Simulation summary

AlLa₂Zn₅ (Cmcm, orthorhombic), compare: elements by BEEF-vdW -> DFT formation energy E_form (BEEF-vdW) -0.376 eV atom⁻¹, BEEF-vdW ensemble standard deviation of the formation energy 0.048 eV atom⁻¹